DFT results

Q: What does r2SCAN give for Pd3ScZr [C2/m]?
A: The size of the Zr NMR quadrupolar coupling CQ is 13.7 MHz and the highest ν_NQR(Zr) is 4.09 MHz.

Task: estimate the r2SCAN+D3(BJ) result for NbPt3S8 [P-3m1] (+3.6% biaxial strain in the (0001) plane).
Answer: lattice strain perpendicular to the (0001) planes -5.190 %

Q: What does r2SCAN+rVV10 give for ordered Mg0.25Hg0.75Br2 [R-3m]?
A: The volume per atom is 28.9 Å3/atom.

Task: estimate the r2SCAN result for TiW [P2_1/m].
Answer: mean Bader effective charge QB of Ti 0.95 e and mean Bader effective charge QB of W -0.95 e

Task: estimate the r2SCAN with HSE06 band edges result for Mg on Si's site in MgSiO3 [Pbca] (site 8c at 0.2 0.03 0.84).
Answer: transition level ε(1-/2-) measured from the VBM 3.00 eV and transition level ε(1-/2-) measured down from the CBM 3.76 eV

Q: What does PET-MAD-S 1.6 (machine-learned potential) give for SrCaNCl [R-3m]?
A: The frequency of the lowest Γ-point optical mode (negative values denote imaginary frequencies) is 55.74 cm^-1.

Q: What does r2SCAN give for La3Ge [Pnma]?
A: The Fermi-level DOS projected onto La 5d orbitals (per eV per La atom) is 0.60, the Fermi-level DOS projected onto La 4f orbitals (per eV per La atom) is 0.054, the Fermi-level DOS projected onto Ge 4s orbitals (per eV per Ge atom) is 0.015 and the Fermi-level DOS projected onto Ge 4p orbitals (per eV per Ge atom) is 0.11.

Task: estimate the r2SCAN+rVV10 result for C8H6Br2O [P2_12_12_1].
Answer: Br 4p PDOS per atom integrated over occupied states 5.0 and Br 4p-band center vs. VBM (occupied states) -1.64 eV